Q: What does PET-OMAD-S (machine-learned potential) give for ScAlN2 (R-3m, no. 166)?
A: The 298.15 K entropy is 54.44 J/(mol K).